Computed values

Task: estimate the MS0 result for a (010)-oriented surface of MgHg2SeTe2 in Cm (thickness t = 4.5 Å).
Answer: conduction band minimum below the vacuum level 3.62 eV

Q: What does HSE give for Mg2TeSe in Cm?
A: The computed smallest valence-to-conduction band separation at the same k-point is 3.06 eV, the computed band gap including spin-orbit coupling is 2.89 eV and the computed direct gap E_g,dir with spin-orbit coupling included is 2.89 eV.

Q: What does r2SCAN+rVV10 shifted to the HSE06 gap give for Rb3LiPu2S6 in C2/m?
A: The refractive index n (λ → ∞) is 2.30, the optical dielectric constant is 5.30, the n at 589 nm is 2.71, the double refraction at long wavelengths is 0.294, the birefringence Δn at 589 nm is 0.759 and the direct absorption onset at α = 1 μm⁻¹ is 1.85 eV.

Task: estimate the r²SCAN result for Ga27As25N2 in R3m.
Answer: Fermi-level density of states 0.003 per eV per atom

Task: estimate the r2SCAN+rVV10 result for monoclinic As2Se3 in P2_1/c (for T = 600 K).
Answer: lattice contribution to the thermal conductivity 0.95 W/m·K, lattice thermal conductivity κ_l in the absence of isotopic disorder 0.96 W/m·K, κ_L at 100 nm grain size 0.84 W/m·K, lattice thermal diffusivity 0.61 mm²/s, ρc_v 1.56 MJ/(m³ K) and heat-capacity-weighted anharmonic linewidth (% of frequency) 3.1

Task: estimate the HSE result for interstitial potassium in O0.6667Ge0.3333 glass (remark: this method failed its lab check; a learned potential made the glass; only 3 of 6 sites gave a value; the carrier often lies away from the defect).
Answer: standard deviation over sites of the +1/0 transition level above the valence band edge 0.25 eV

Task: estimate the HSE result for C23H24Cl2CoN5O2P in P1.
Answer: computed smallest valence-to-conduction band separation at the same k-point 3.86 eV

Task: estimate the r²SCAN result for SrReN3 in C2/c.
Answer: closest Re–N contact distance 1.73 Å and closest Sr–N contact distance 2.51 Å